orthorhombic B4Ca2Ir4Pt (Fmmm) by r²SCAN => 3d-projected local density of states at the Fermi level per eV per calcium atom 0.073, 5d-projected local density of states at the Fermi level per eV per iridium atom 0.079, 5d-projected local density of states at the Fermi level per eV per platinum atom 0.11, 2p-projected local density of states at the Fermi level per eV per boron atom 0.059